Computed values

Within DFT-r2SCAN, DyAs (space group Fm-3m) is found to have an unscreened plasma energy of the conduction electrons of 2.03 eV, an energy of the lowest plasmon mode of 11.29 eV, a solar absorptivity of the opaque material of 63 %, a luminous transmittance of a 10 nm thick film of 41 % and a mean imaginary part of the interband dielectric function from 800 to 2500 nm of 7.1. Within DFT-HSE06, monoclinic UZn2P2O10 (space group C2/m) is found to have a calculated band gap of 3.99 eV. cubic Fr2NaSbCl6 (space group Fm-3m) was studied in r2SCAN+rVV10, where its volume equals 30.9 Å³ per atom. Within r2SCAN+rVV10, cubic mercury selenide (HgSe) (space group Pm-3n) is found to have a solar absorptivity of the opaque material of 74 %, a luminous transmittance of a 10 nm thick film of 63 % and a mean imaginary part of the interband dielectric function from 800 to 2500 nm of 4.0. Within DFT-r2SCAN, orthorhombic Rb2Al2O(OH)6 (space group Aea2) is found to have a volume of 11.9 Å³ per atom. Within r2SCAN+rVV10, an orthorhombic P (010)/monoclinic LaTaO4 (100) junction is found to have an interface separation energy of 0.46 J m⁻², a smallest cross-interface atomic separation of 2.90 angstrom and an interface dipole of 0.05 eV. Measurements on HgS (cinnabar, P3121) find a longitudinal speed of sound of 2.4 km/s and a transverse speed of sound of 1.27 km/s. Within r2SCAN+D3(BJ), β-HgS (space group F-43m) is found to have an isotropic shear modulus μ (Hill approximation) of 13.88 GPa, an E_Hill of 38.71 GPa, an energy per atom referenced to the P3221 structure of 33.70 meV per atom, a ν_H of 0.394, a polycrystalline longitudinal sound velocity of 3.256 km/s and a transverse acoustic velocity v_T in polycrystalline form of 1.361 km/s. hexagonal Li3Sr2C6O6N6F (space group P6_3/m) was studied in DFT-r2SCAN, where its constant-volume specific heat capacity at 298 K equals 0.739 J g⁻¹ K⁻¹. Within DFT-PBEsol, hexagonal Ta3Ru2In3 (space group P-62m) (remark: without LO-TO splitting) is found to have a maximum zone-center phonon frequency (no LO-TO splitting) of 188 cm⁻¹. Sc4Pt2In5 (space group P2/m) was studied in DFT-r2SCAN, where its PDOS(E_F) of scandium 3d orbitals per eV per atom of Sc equals 0.74, its PDOS(E_F) of platinum 5d orbitals per eV per atom of Pt equals 0.14, its PDOS(E_F) of indium 5s orbitals per eV per atom of In equals 0.039 and its PDOS(E_F) of indium 5p orbitals per eV per atom of In equals 0.34. Within HSE06 + spin-orbit coupling, In0.5Ga0.5Sb/In0.375Al0.3125Ga0.3125Sb on In0.25Al0.75Sb(001) is found to have a barrier height for electrons going from In0.5Ga0.5Sb to In0.375Al0.3125Ga0.3125Sb of 0.297 eV, a barrier height for holes going from In0.5Ga0.5Sb to In0.375Al0.3125Ga0.3125Sb of 0.171 eV, a calculated band gap of In0.5Ga0.5Sb of 0.271 eV and a calculated band gap of In0.375Al0.3125Ga0.3125Sb of 0.738 eV. hexagonal Y6MnTe2 (space group P-62m) was studied in r2SCAN+rVV10, where its nearest-neighbour bond length d(Y–Mn) equals 2.89 angstrom and its nearest-neighbour bond length d(Y–Te) equals 3.20 angstrom. Within r2SCAN+rVV10, C2/m Al2O3(100) on P42/mnm GeO2(100) is found to have an interface separation energy of 0.85 J m⁻², a smallest cross-interface atomic separation of 1.79 angstrom and an interface dipole of -1.07 eV. Within DFT-r2SCAN, orthorhombic SrPd5Ag7 (space group Imm2) is found to have a ρλ figure of merit along the worst transport axis of 24.5 ×10⁻¹⁶ Ω m². Within DFT-r2SCAN, tetragonal ScPd2In4 (space group P4/mmm) is found to have a formation energy per atom of -0.58 eV per atom. rhombohedral CdMoF6 (space group R-3) was studied in r2SCAN+U, where its magnetic moment at the Mo site equals 1.13 μ_B. Within HSE06 + spin-orbit coupling, positive charge carriers (holes) in rhombohedral scandium carbodiimide (Sc2(CN2)3) (space group R-3c) is found to have a (PF/τ)_max (300 K) of 39 ×10¹⁰ W/(m K² s), a (PF/τ)_max (600 K) of 47 ×10¹⁰ W/(m K² s) and a (PF/τ)_max (900 K) of 46 ×10¹⁰ W/(m K² s). orthorhombic RbGdCdSe3 (space group Cmcm) was studied in r2SCAN+rVV10, where its energy separation to the next valence band of the same spin equals 0.00 eV. Within DFT-r2SCAN, orthorhombic Sc4RhCu3 (space group Pmmm) is found to have an unscreened plasma energy of the conduction electrons of 5.07 eV, a smallest eigenvalue of the unscreened plasma frequency tensor of 5.00 eV, an energy of the lowest plasmon mode of 13.37 eV, a plasmonic figure of merit −ε′/ε″ at 633 nm of 0.43, a solar absorptivity of the opaque material of 41 % and a luminous transmittance of a 10 nm thick film of 49 %. KIn2NpCl6 (space group R3) was studied in r2SCAN+rVV10, where its magnetic moment at the Np site equals 3.67 μ_B. H_i in trigonal lithium hexafluorohafnate (Li2HfF6) (space group P-31m) (growth conditions most conducive to defect formation) was studied in r2SCAN with HSE06 band edges, where its E_form (E_F at midgap) equals 1.13 eV. In0.25Al0.75P/Ge on GaAs(110) was studied in HSE06 + spin-orbit coupling (remark: this method failed a lab check: barrier for electrons), where its barrier height for electrons going from In0.25Al0.75P to Ge equals 0.041 eV. Within r2SCAN+rVV10 with HSE06 band edges, the B3 BeTe (110)/tetragonal Ba4As2O (001) heterojunction is found to have a barrier height for holes going from BeTe to Ba4As2O of -1.07 eV and a barrier height for electrons going from Ba4As2O to BeTe of 0.186 eV. Within r2SCAN+rVV10, monoclinic As2Te2Se (space group P2_1) is found to have a volume of 29.2 Å³ per atom.